DFT results

We ran DFT (r2SCAN) on tetragonal Li2GdDyF8 in I-4, #82 and found that its distance to the valence top of the other spin is 0.37 eV. We ran DFT (r2SCAN) on orthorhombic LaZr2Si4 in Immm, #71 and found that its width of hyperbolic range is 0.00 eV and its mean interband ε2 from 800 to 2500 nm is 36. When orthorhombic Lu4CSeS in Imma, #74 is calculated with PET-MAD-S 1.6 (machine-learned potential) (remark: without LO-TO splitting), the top optical phonon is 435 cm-1. We ran DFT (r2SCAN) on Ca5Mg4Ga in P4/mmm and found that its mean Bader basin volume (Ca) is 17.6 Å³, its mean Bader basin volume (Mg) is 42.1 Å³ and its mean Bader basin volume (Ga) is 40.9 Å³. When monoclinic Hf3SSe3Te2 in Cm, #8 (-1.6% biaxial strain in the (100) plane) is calculated with HSE06+D3(BJ), the theoretical smallest direct gap is 0.493 eV. We ran r²SCAN+rVV10 on triclinic C26H32Cl2N4NiO2 in P-1, #2 and found that its bulk modulus is 16 GPa. We ran DFT (r2SCAN) on orthorhombic Zr3Ag4Zn2 in Cccm, #66 and found that its absorption of a small sphere in water (400 to 700 nm) is 14 μm²/μm³ and its absorption of a small sphere in water (700 to 1350 nm) is 3.0 μm²/μm³. We ran r²SCAN shifted to the HSE06 gap on monoclinic Na2Li2PaSe4 in C2/m, #12 and found that its refractive index at long wavelengths is 2.12, its electronic permittivity is 4.51, its refractive index at 589 nm is 2.22, its birefringence at long wavelengths is 0.107, its birefringence at 589 nm is 0.137 and its onset of direct absorption at 1 per μm is 2.66 eV. We ran DFT (r2SCAN) on RaAuF6 in P-1 and found that its electrons per atom (filled shells, Au 5d) is 8.3, its band centre from the valence band top (filled shells, Au 5d) is -4.80 eV, its electrons per atom (filled shells, F 2p) is 5.6 and its band centre from the valence band top (filled shells, F 2p) is -3.24 eV. When monoclinic Al3BNP3 in Cm, #8 is calculated with SOGGA, the energy of formation is -0.4 eV/atom. We ran r²SCAN+rVV10 on monoclinic C17H12O3S in P2_1, #4 and found that its energy above hull is 214 meV/atom, its cohesive energy is 5.31 eV/atom and its density is 1.53 g/cm³. We ran DD-RSH-CAM on the point defect Cu_Mg in orthorhombic MgCuP in Pnma, #62 and found that its transition level above valence band (0/-1) is 0.01 eV and its transition level below conduction band (0/-1) is 0.49 eV. We ran DFT (r2SCAN) on tetragonal Zn2GeSiN4 in I-4, #82 (remark: without LO-TO splitting) and found that its top optical phonon is 835 cm-1. We ran hybrid DFT (HSE06) on PuOsH5 in Cmcm and found that its theoretical least direct gap is 2.31 eV. When orthorhombic Ca2In3 (100) in Fdd2, #43 (8.1 Å film) is calculated with DFT-PBEsol, the work function is 3.4 eV. When tetragonal AgTeOF3 in P4_2/n, #86 is calculated with DFT (r2SCAN), the mean Bader basin volume (Ag) is 19.7 Å³, the mean Bader basin volume (Te) is 15.4 Å³, the mean Bader basin volume (O) is 13.3 Å³ and the mean Bader basin volume (F) is 13.5 Å³. When 1T-HfSe2 in P-3m1 (-3.6% biaxial strain in the (0001) plane, other dimensions held) is calculated with r²SCAN0, the theoretical band gap is 1.4 eV. Measurements on unstrained HfSe2 (CdI2 type, P-3m1) find a band gap of 1.13 eV (indirect, optical absorption). When orthorhombic Ba2PtGe in Amm2, #38 is calculated with hybrid DFT (HSE06), the theoretical band gap is 0.0 eV. We ran r²SCAN with HSE06 band edges on the point defect Mg_Ga in monoclinic Na8Ga2O7 in P2_1/c, #14 (site 4e at 0.19 0.72 0.15) (remark: further charges may be stable) and found that its transition level above valence band (0/-1) is 1.94 eV and its transition level below conduction band (0/-1) is 2.04 eV. When orthorhombic Ca2YMn3O9 in Pnma, #62 is calculated with hybrid DFT (HSE06), the sizes of the largest moments within atomic spheres (Mn) is 3.04 μB. When tetragonal Mg5Rh4Pd in P4/mmm, #123 is calculated with DFT (r2SCAN), the energy of formation is -0.5 eV/atom. We ran DFT (r2SCAN) on monoclinic TiV6Cr2 in C2/m, #12 and found that its states at the Fermi level is 1.23 per eV per atom. We ran DFT (r2SCAN) on monoclinic HfZrO in P2_1/c, #14 and found that its elastic constant (C44) is 109 GPa, its elastic constant (C55) is 96.7 GPa, its elastic constant (C66) is 116 GPa, its elastic constant (C15) is 5.9 GPa, its elastic constant (C25) is -1.2 GPa and its elastic constant (C35) is -6.5 GPa. We ran r²SCAN with HSE06 band edges on the point defect V_O in rhombohedral CaY2ZrO6 in R3, #146 (site 9b at 0.06 0.67 0.27) (remark: further charges may be stable) and found that its emission width at 300 K (hole capture at charge +1) is 0.64 eV.